First-principles data

Task: estimate the PBEsol result for InZnBa (#187).
Answer: density of states within about 0.2 eV of the Fermi level 0.651 states/eV per atom, mean Fermi velocity 4.074 10⁵ m/s and energy relative to the C2/m structure 32.89 meV/atom

Task: estimate the r²SCAN result for SnMn$_8$ (#139).
Answer: density of states within about 0.2 eV of the Fermi level 1.004 states/eV per atom, shear modulus (Hill average) 113.9 GPa, Young's modulus (Hill average) 296.2 GPa, elastic constant C11 397.4 GPa, elastic constant C12 143.5 GPa and elastic constant C13 199.2 GPa

Q: What does LDA give for InAu$_2$Pd (#156)?
A: The density of states within about 0.2 eV of the Fermi level is 0.380 states/eV per atom and the mean Fermi velocity is 7.259 10⁵ m/s.

Task: estimate the AM05 result for Sn$_5$Ge$_2$Si$_3$ (#160).
Answer: density of states within about 0.2 eV of the Fermi level 0.178 states/eV per atom

Q: What does PBEsol give for a (110)-oriented NiMoTi$_2$ surface (#123) (t$_{film}$ = 6.6 Å)?
A: The density of states within about 0.2 eV of the Fermi level is 1.208 states/eV per atom.

Q: What does r²SCAN give for Co$_2$Ta (#227) ((001) biaxial strain, ε = -1.5%)?
A: The density of states within about 0.2 eV of the Fermi level is 0.784 states/eV per atom, the spin polarisation near the Fermi level is 22.57 % and the largest spin moment on one atom is 1.495 μB.

Task: estimate the HSE12+SOC result for Hf$_2$Ge (#140).
Answer: density of states within about 0.2 eV of the Fermi level 0.327 states/eV per atom

Q: What does rVV10 give for Nb$_2$SiP (#99)?
A: The density of states within about 0.2 eV of the Fermi level is 0.521 states/eV per atom and the mean Fermi velocity is 4.075 10⁵ m/s.

Q: What does PBEsol give for In$_5$N$_4$As (#119)?
A: The density of states within about 0.2 eV of the Fermi level is 0.154 states/eV per atom, the shear modulus (Hill average) is 32.56 GPa, the Young's modulus (Hill average) is 88.94 GPa, the elastic constant C11 is 160.6 GPa, the elastic constant C12 is 79.02 GPa and the elastic constant C13 is 95.90 GPa.

Task: estimate the r²SCAN result for a (0001)-oriented Mo$_6$Nb surface (#166) (t$_{film}$ = 19.1 Å).
Answer: density of states within about 0.2 eV of the Fermi level 0.648 states/eV per atom

Task: estimate the r²SCAN result for AuCo$_2$Hf$_2$ (#127).
Answer: density of states within about 0.2 eV of the Fermi level 0.897 states/eV per atom, shear modulus (Hill average) 59.78 GPa, Young's modulus (Hill average) 161.0 GPa, elastic constant C11 241.1 GPa, elastic constant C12 132.6 GPa and elastic constant C13 154.6 GPa

Q: What does vdW-DF-cx give for NbHf$_3$C$_2$N$_2$ (#187)?
A: The density of states within about 0.2 eV of the Fermi level is 0.238 states/eV per atom.